{"formula": "tetragonal intermetallic Pd5Ni2", "sg": "I4/mmm", "xc": "GGA-PBEsol", "unit cell volume (14 atoms) [Å³]": 188.0}
{"formula": "Sc2V2O7", "sg": "P-1", "xc": "r2SCAN+U", "unit cell volume (Z = 2) [Å³]": 280.3}
{"formula": "Heusler Co2MnSi", "sg": "Fm-3m", "xc": "GGA-PBEsol", "unit cell volume (Z = 4) [Å³]": 171.9, "volume per atom [Å³]": 10.74}
{"formula": "monoclinic ruthenium indium oxide (RuInO4)", "sg": "P2/c", "xc": "HSE", "remark": "not the ground state", "unit cell volume [Å³]": 138.7, "number of formula units Z": 2}
{"formula": "orthorhombic Cu3SeI2", "sg": "Imm2", "xc": "r²SCAN", "unit cell volume [Å³]": 297.6, "number of formula units Z": 2, "volume per atom [Å³]": 24.80}
{"formula": "hexagonal intermetallic Mn3Pb", "sg": "P6_3/mmc", "xc": "AM05", "unit cell volume [Å³]": 111.3, "number of formula units Z": 2}
{"formula": "orthorhombic intermetallic ErRuSn", "sg": "Pnma", "xc": "GGA-PBE", "unit cell volume [Å³]": 251.6, "number of formula units Z": 4}
{"formula": "PtAg2Cu5", "sg": "Cm", "xc": "SevenNet-l3i5 (machine-learned potential)", "unit cell volume [Å³]": 225.3, "number of atoms in the cell": 16, "volume per atom [Å³]": 14.08}